Calculated properties

MgF$_{2}$ (100) [P4$_{2}$/mnm]/GeO$_{2}$ (10$\bar{1}$1) [P3$_{1}$21] by r²SCAN+rVV10 → minimum distance across the interface d$_{min}$ 1.77 Å
Fm-3m Al(100) on I-42m Cu2CdSnTe4(001) by r²SCAN+rVV10 → minimum distance across the interface d$_{min}$ 2.52 Å, interface dipole -0.16 eV
CoPt (100) [P4/mmm]/Bi$_{4}$Ge$_{3}$O$_{12}$ (110) [I$\bar{4}$3d] by r²SCAN+rVV10 → minimum distance across the interface d$_{min}$ 1.92 Å, interface dipole -0.334 eV
Ho (10$\bar{1}$0) [P6$_{3}$/mmc]/BeO (10$\bar{1}$0) [P6$_{3}$mc] by r²SCAN+rVV10 → minimum distance across the interface d$_{min}$ 2.24 Å, interface dipole 0.402 eV
Ag (111) [Fm$\bar{3}$m]/Sb$_{2}$Te$_{3}$ (0001) [R$\bar{3}$m] by r²SCAN+rVV10 → minimum distance across the interface d$_{min}$ 2.78 Å, interface dipole 0.259 eV
PtTe$_{2}$ (0001) [P$\bar{3}$m1]/AcBr$_{3}$ (10$\bar{1}$0) [P6$_{3}$/m] by r²SCAN+rVV10 → minimum distance across the interface d$_{min}$ 3.29 Å, interface dipole -0.00371 eV
R-3c LaAlO3(01-12) on R-3m Bi2Te3(0001) by r²SCAN+rVV10 → minimum distance across the interface d$_{min}$ 2.05 Å
ScPt$_{3}$ (110) [Pm$\bar{3}$m]/SrTa$_{4}$O$_{11}$ (11$\bar{2}$0) [P6$_{3}$22] by r²SCAN+rVV10 → minimum distance across the interface d$_{min}$ 2.05 Å
La$_{2}$O$_{2}$Te (102) [I4/mmm]/Ge (100) [Fd$\bar{3}$m], lattice match 2 by r²SCAN+rVV10 → minimum distance across the interface d$_{min}$ 1.98 Å, interface dipole -2.18 eV
Ti (0001) [P6$_{3}$/mmc]/GaP (111)B [F$\bar{4}$3m] by r²SCAN+rVV10 → minimum distance across the interface d$_{min}$ 2.44 Å, interface dipole -0.74 eV
Nd$_{2}$O$_{2}$S (0001) [P$\bar{3}$m1]/Si (111) [Fd$\bar{3}$m], lattice match 2 by r²SCAN+rVV10 → minimum distance across the interface d$_{min}$ 1.69 Å
YB$_{12}$ (110) [Fm$\bar{3}$m]/GeTe (110) [Fm$\bar{3}$m] by r²SCAN+rVV10 → minimum distance across the interface d$_{min}$ 2.13 Å, interface dipole -1.63 eV
NiAl(110) [Pm-3m]/LaCrO3(100) [Pnma] stack by r²SCAN+rVV10 → minimum distance across the interface d$_{min}$ 1.79 Å, interface dipole 0.73 eV
ZrH$_{2}$ (112) [I4/mmm]/ZnSb (010) [Pbca] by r²SCAN+rVV10 → minimum distance across the interface d$_{min}$ 2.02 Å, interface dipole -1.33 eV
YSi$_{2}$ (001) [I4$_{1}$/amd]/ZnS (110) [F$\bar{4}$3m] by r²SCAN+rVV10 → minimum distance across the interface d$_{min}$ 2.27 Å, interface dipole -0.464 eV
MoTe$_{2}$ (001) [P2$_{1}$/m]/Cu$_{3}$AsS$_{4}$ (010) [Pmn2$_{1}$] by r²SCAN+rVV10 → minimum distance across the interface d$_{min}$ 2.70 Å, interface dipole -0.174 eV
CoSn (0001) [P6/mmm]/HgCdTe$_{2}$ (100) [P$\bar{4}$m2] [zincblende (110)] by r²SCAN+rVV10 → minimum distance across the interface d$_{min}$ 2.42 Å, interface dipole 0.40 eV
NbN (10$\bar{1}$1) [P$\bar{6}$m2]/Li$_{2}$Te (111) [Fm$\bar{3}$m] by r²SCAN+rVV10 → minimum distance across the interface d$_{min}$ 2.01 Å, interface dipole 1.34 eV
Zr (0001) [P6$_{3}$/mmc]/CdSnAs$_{2}$ (110) [I$\bar{4}$2d] by r²SCAN+rVV10 → minimum distance across the interface d$_{min}$ 2.64 Å, interface dipole -0.09 eV
Au (111) [Fm$\bar{3}$m]/AuSn (0001) [P6$_{3}$/mmc], lattice match 2 by r²SCAN+rVV10 → minimum distance across the interface d$_{min}$ 2.67 Å
Bi (0001) [R$\bar{3}$m]/ZnS (100) [F$\bar{4}$3m] by r²SCAN+rVV10 → minimum distance across the interface d$_{min}$ 2.82 Å, interface dipole -0.69 eV
Cd (0001) [P6$_{3}$/mmc]/ZrO$_{2}$ (001) [P4$_{2}$/nmc] by r²SCAN+rVV10 → minimum distance across the interface d$_{min}$ 2.51 Å, interface dipole -0.11 eV
Pt (111) [Fm$\bar{3}$m]/TeO$_{2}$ (101) [P4$_{1}$2$_{1}$2] by r²SCAN+rVV10 → minimum distance across the interface d$_{min}$ 2.09 Å, interface dipole 0.931 eV
PbZrO$_{3}$ (001) [Pbam]/CuAlTe$_{2}$ (001) [I$\bar{4}$2d] by r²SCAN+rVV10 → minimum distance across the interface d$_{min}$ 2.76 Å, interface dipole -0.335 eV
LaZn (111) [Pm$\bar{3}$m]/Mg$_{2}$Si (111) [Fm$\bar{3}$m] by r²SCAN+rVV10 → minimum distance across the interface d$_{min}$ 2.55 Å, interface dipole 0.473 eV
I41/amd TiO2(112) on P-4m2 Si3Ge(110) [diamond structure (100)] by r²SCAN+rVV10 → minimum distance across the interface d$_{min}$ 1.71 Å, interface dipole 0.40 eV
P21212 Pd7Se4(100) on C2/c BiO2(100) by r²SCAN+rVV10 → minimum distance across the interface d$_{min}$ 2.04 Å
Fm-3m Au(111) on R-3m KLaO2(10-14), fit 2 by r²SCAN+rVV10 → minimum distance across the interface d$_{min}$ 2.22 Å, interface dipole 2.32 eV
Fm-3m NiSi2(111) on R3m MoS2(0001) by r²SCAN+rVV10 → minimum distance across the interface d$_{min}$ 2.75 Å, interface dipole -0.30 eV
AlB$_{2}$ (10$\bar{1}$1) [P6/mmm]/Sc$_{2}$Te$_{3}$ (001) [Fddd] by r²SCAN+rVV10 → minimum distance across the interface d$_{min}$ 2.39 Å, interface dipole -0.09 eV
Pm-3m YAg(110) on Fd-3m C(110) by r²SCAN+rVV10 → minimum distance across the interface d$_{min}$ 2.33 Å
CrB$_{4}$ (100) [Pnnm]/AlSb (110) [F$\bar{4}$3m] by r²SCAN+rVV10 → minimum distance across the interface d$_{min}$ 2.18 Å, interface dipole -0.76 eV